{"formula": "Ni5GeS2", "sg": "I4/mmm, tetragonal", "xc": "rev-vdW-DF2", "volume of the unit cell (Z = 2) [Å³]": 216.7}